At the SCAN level, Ti$_{2}$NiPd in P4mm (remark: doubtful: it includes the strain energy of another functional's geometry) shows an E$_{f}$ of -0.44 eV/atom.
According to vdW-DF-C09, BaTaP$_{2}$ in R$\bar{3}$m has an E$_{f}$ of -0.89 eV/atom.
According to DFT-r2SCAN, Pb$_{2}$ZnSn$_{2}$S$_{5}$ in R$\bar{3}$m has an E$_{f}$ of -0.53 eV/atom.
At the DFT-r2SCAN level, MgRhPdGa in F$\bar{4}$3m shows an E$_{f}$ of -0.72 eV/atom.
At the DFT-r2SCAN level, La$_{2}$Fe$_{2}$Ge$_{2}$N in C2/m shows an E$_{f}$ of -0.78 eV/atom.
According to DFT-r2SCAN, CuAgSn4 in C2/c has an E$_{f}$ of 0.17 eV/atom.
According to DFT-r2SCAN, K$_{2}$Fe$_{2}$CrSe$_{4}$ in C2/m has an E$_{f}$ of -0.88 eV/atom.
At the r2SCAN+U level, pyrophanite (MnTiO$_{3}$) in R$\bar{3}$ shows an E$_{f}$ of -2.84 eV/atom. When MnTiO3 (R-3) is measured, the formation enthalpy is -1350.7 kJ/mol, or -2.7998 eV/atom (pyrophanite, 298 K).
According to r2SCAN+rVV10, CrAu$_{2}$Pd in P4/mmm has an E$_{f}$ of -0.15 eV/atom.
According to DFT-r2SCAN, Ca$_{2}$Ni$_{12}$P$_{7}$ in P$\bar{6}$ has an E$_{f}$ of -0.72 eV/atom.
According to DFT-PBEsol, ordered In$_{0.25}$Ga$_{0.25}$Al$_{0.5}$P$_{0.75}$Sb$_{0.25}$ in Cm has an E$_{f}$ of -0.32 eV/atom.
At the DFT-r2SCAN level, CrZr7O16 in P1 shows an E$_{f}$ of -3.50 eV/atom.
At the DFT-r2SCAN level, ErHSe in P$\bar{6}$m2 shows an E$_{f}$ of -1.66 eV/atom.
According to RPA@r2SCAN, ScRh$_{2}$NiB in P4/mmm (remark: doubtful: it includes the strain energy of another functional's geometry) has an E$_{f}$ of -0.69 eV/atom.
At the DFT-r2SCAN level, Pt$_{12}$In$_{3}$Sn in P4/mmm shows an E$_{f}$ of -0.43 eV/atom.
According to DFT-PBEsol, HgPb$_{3}$Se$_{2}$Te$_{2}$ in R3m has an E$_{f}$ of -0.34 eV/atom.
At the revPBE+D3 level, cubic CdF$_{2}$ shows an E$_{f}$ of -2.10 eV/atom. When CdF2 (Fm-3m) is measured, the formation enthalpy is -690 kJ/mol (298 K).
According to r2SCAN+rVV10, Th2OsI2 in R-3m has an E$_{f}$ of -1.02 eV/atom.
At the r2SCAN+rVV10 level, Rb$_{2}$AgPS$_{4}$ in P$\bar{1}$ shows an E$_{f}$ of -0.90 eV/atom.
According to r2SCAN+U, the random-alloy phase of Mo$_{0.25}$Ge$_{0.75}$O$_{2}$ in P4$_{2}$/mnm has an E$_{f}$ of -1.92 eV/atom.
According to r2SCAN+rVV10, Mg$_{5}$In$_{2}$Se$_{8}$ in P$\bar{3}$m1 has an E$_{f}$ of -1.20 eV/atom.
According to DFT-HSE06, HfZr$_{2}$Au in P4/mmm has an E$_{f}$ of -0.31 eV/atom.
According to DFT-r2SCAN, KTlMgF$_{4}$ in I4mm has an E$_{f}$ of -3.06 eV/atom.
At the DFT-HSE06 level, Li$_{2}$PbSSe$_{2}$ in Cmc2$_{1}$ shows an E$_{f}$ of -0.77 eV/atom.